Calculations on Ba2CeCu4O8 (Cmmm) with r²SCAN yield a net moment of 0.00 μB per atom.
Calculations on type-d potassium trifluorocuprate(II) with r2SCAN+U yield a net moment of 0.00 μB per atom.
With r2SCAN+rVV10, we obtain for Mg2CdN2 (#164) a net moment of 0.00 μB per atom.
Calculations on Ba2O(SO4) (P21/c) with r²SCAN yield a net moment of 0.00 μB per atom.